When Ge2Mo3Ru3Si (P-6, no. 174) is calculated with DFT-LDA, the volume of the conventional unit cell (9 atoms) is 127.8 Å³.
When Br6CaScTl (P-31c, no. 163) is calculated with r2SCAN+rVV10, the volume of the conventional unit cell is 612.5 Å³, the number of atoms in the cell is 18 and the volume per atom is 34.03 Å³.
When BiTaSe2 (P-6m2) is calculated with r2SCAN meta-GGA, the volume of the conventional unit cell (4 atoms) is 97.08 Å³ and the volume per atom is 24.27 Å³.
When Co3MoN4 (Pmn21, no. 31) is calculated with DFT (PBEsol), the volume of the conventional unit cell (Z = 2) is 155.3 Å³.
When Br3Ga (P21/c, no. 14) is calculated with MACE-MPA-0 (a learned potential that was trained on PBE), at its own relaxed structure and not DFT's, the volume of the conventional unit cell is 640.8 Å³ and the number of atoms in the cell is 16.
We ran DFT (PBEsol) on perovskite CrGdO3 (remark: not the ground state) and found that its volume of the conventional unit cell (Z = 4) is 219.6 Å³ and its volume per atom is 10.98 Å³.
When orthorhombic BCr2 is calculated with r2SCAN meta-GGA, the volume of the conventional unit cell is 452.6 Å³ and the number of atoms in the cell is 48.
When H2KNaTe2 (Pm, no. 6) is calculated with DFT (PBE), the volume of the conventional unit cell is 173.4 Å³, the number of formula units Z is 1 and the volume per atom is 28.90 Å³.
We ran PET-OMat-S (machine-learned potential) on Co4InSc5 (P4/mmm, no. 123) and found that its volume of the conventional unit cell is 168.1 Å³ and its number of formula units Z is 1.
We ran vdW-DF3-opt1 on NiAs-type AlAs and found that its volume of the conventional unit cell is 72.64 Å³ and its number of atoms in the cell is 4.
We ran DFT (PBE) on MnO6P2 (I4122, no. 98) and found that its volume of the conventional unit cell (Z = 4) is 1088 Å³.
We ran r2SCAN+U+rVV10 on O2SnTi (P21, no. 4) and found that its volume of the conventional unit cell (Z = 20) is 1327 Å³.
When AuAlSe2 (P42/m) is calculated with r2SCAN+rVV10, the volume of the conventional unit cell (Z = 2) is 219.8 Å³.
We ran DFT (PBEsol) on RuIr3 (Cmmm) and found that its volume of the conventional unit cell is 110.9 Å³, its number of formula units Z is 2 and its volume per atom is 13.86 Å³.
When TiZr8 (P6/mmm, no. 191) is calculated with MACE-MPA-0 (machine-learned potential), the volume of the conventional unit cell (9 atoms) is 201.8 Å³.
We ran r2SCAN meta-GGA on Cs3ZnCl5 (I4/mcm) and found that its volume of the conventional unit cell is 1247 Å³, its number of atoms in the cell is 36 and its volume per atom is 34.64 Å³.
When As2S6Ti (R3, no. 146) is calculated with HSE06+D3, the volume of the conventional unit cell (hexagonal axes, Z = 3) is 659.6 Å³.
We ran DFT (PBEsol) on GaSbBP3 (P3m1) and found that its volume of the conventional unit cell is 115.3 Å³ and its number of atoms in the cell is 6.
When rock-salt SnSe (Fm-3m) is calculated with DFT-LDA, the volume of the conventional unit cell (Z = 4) is 205.1 Å³.
When Be3Hg2S5 (R3m, no. 160) is calculated with HSEsol, the volume of the conventional unit cell (hexagonal axes) is 539.0 Å³, the number of atoms in the cell is 30 and the volume per atom is 17.97 Å³.
When Ag2BaSe4V (I222, no. 23) is calculated with DFT (PBEsol), the volume of the conventional unit cell is 404.4 Å³ and the number of atoms in the cell is 16.
We ran DFT (PBEsol) on GaInN2 (P-4m2, no. 115) and found that its volume of the conventional unit cell is 53.11 Å³, its number of atoms in the cell is 4 and its volume per atom is 13.28 Å³.
When 10H-CSi (P3m1, no. 156) is calculated with DFT-LDA, the volume of the conventional unit cell is 201.5 Å³ and the number of atoms in the cell is 20.
When Li2O9Si4 (R3, no. 146) is calculated with r2SCAN meta-GGA, the volume of the conventional unit cell (hexagonal axes) is 1891 Å³ and the number of atoms in the cell is 135.
When Ge2OsS14Sm6 (P3, no. 143) is calculated with r2SCAN meta-GGA, the volume of the conventional unit cell is 500.7 Å³ and the number of formula units Z is 1.
We ran r2SCAN+U on CoF4Tl2 (C2/m, no. 12) and found that its volume of the conventional unit cell (Z = 2) is 234.6 Å³ and its volume per atom is 16.76 Å³.
When CaGe2N4Zn (I-4, no. 82) is calculated with MACE-MPA-0 (machine-learned potential), the volume of the conventional unit cell is 205.4 Å³ and the number of atoms in the cell is 16.
When Cs2TiF6 (P-3m1) is calculated with vdW-DF-C09, the volume of the conventional unit cell is 157.1 Å³ and the number of formula units Z is 1.
When IrLaS3 (Pnma, no. 62) is calculated with r2SCAN meta-GGA, the volume of the conventional unit cell (Z = 4) is 393.4 Å³ and the volume per atom is 19.67 Å³.
When CdMgS2 (R-3m, no. 166) is calculated with r2SCAN meta-GGA, the volume of the conventional unit cell (hexagonal axes) is 227.9 Å³ and the number of formula units Z is 3.
We ran PET-MAD-S 1.6 (machine-learned potential) on In2N3Y (P-3m1, no. 164) and found that its volume of the conventional unit cell (Z = 1) is 79.04 Å³.
When B24LiMn2Si4 (P1, no. 1) is calculated with r2SCAN meta-GGA, the volume of the conventional unit cell is 282.7 Å³, the number of atoms in the cell is 31 and the volume per atom is 9.120 Å³.